DFT results

formula, space group, theory, Re(ε) at 633 nm, absorptive part ε2 of the complex permittivity for 633 nm light
Zr2Pd8Si, "Immm, orthorhombic", r2SCAN, 11, 21